Compound & Space group & Functional & Unit cell volume (8 atoms) [Å³] \\
\hline
LuBF6 & P-4 & DFT-r2SCAN & 109.5 \\